DFT results

TPSS run on orthorhombic TaV5 [Cmmm], on the lattice of TaW5 finished: computed bandgap = 0.00 eV
HSE06 hybrid DFT run on orthorhombic FeNi4Pt [Cmmm] finished: computed bandgap = 0.00 eV